Computed values

According to r2SCAN, LiNiGe (F-43m) has a density of 5.38 g/cm³, a cohesive energy of 3.50 eV/atom and a states at Fermi level of 0.52 per eV per atom.
At the r²SCAN+rVV10 level, As1 I1 La4 O4 (P4/mmm) shows a density of 6.23 g/cm³, an energy above competing phases of 25 meV/atom and a cohesive energy of 6.42 eV/atom.
According to PBEsol, fcc La has a density of 6.769 g/cm³, a mean distance to the nearest neighbour of 3.639 Å, a lattice constant a of 5.146 Å and a mean distance from the La site to its 12 nearest neighbours of 3.639 Å. Measurements on it find a density of 6.17 g/cm³ (β, 293 K) and a = 5.305 Å (cubic).
According to r2SCAN, RuIrSi2 (P21) has a density of 10.99 g/cm³, an energy above competing phases of 110 meV/atom, a cohesive energy of 6.27 eV/atom and a states at Fermi level of 0.46 per eV per atom.